Computed values

tetragonal AgPd2H2 (I4/mmm) / r2SCAN with the coupling to phonons / r2SCAN Sommerfeld coefficient: 5.00 mJ/(mol K²)